DFT results

Sc₃GaO (scandium gallium oxide) (Cmcm) by r²SCAN -> mean Bader basin volume (Sc) 13.2 Å³, mean Bader basin volume (Ga) 31.0 Å³, mean Bader basin volume (O) 12.6 Å³
ScFe₂B₂ (scandium iron boride) (I4/mmm) by r²SCAN -> mean Bader basin volume (Sc) 9.3 Å³, mean Bader basin volume (Fe) 10.9 Å³, mean Bader basin volume (B) 10.4 Å³
ordered K₁.₅Na₀.₅HfS₃ (C2/m) by r²SCAN -> mean Bader basin volume (K) 20.6 Å³, mean Bader basin volume (Na) 8.9 Å³, mean Bader basin volume (Hf) 12.6 Å³, mean Bader basin volume (S) 31.6 Å³
Sr₂LaGaO (strontium lanthanum gallium oxide) (P4/mmm) by r2SCAN+rVV10 -> mean Bader basin volume (Sr) 20.2 Å³, mean Bader basin volume (La) 27.1 Å³, mean Bader basin volume (Ga) 46.6 Å³, mean Bader basin volume (O) 14.5 Å³
Cs₆PbSe₄ (cesium lead selenide) (P6₃mc) by r2SCAN+rVV10 -> mean Bader basin volume (Cs) 39.3 Å³, mean Bader basin volume (Pb) 29.8 Å³, mean Bader basin volume (Se) 46.1 Å³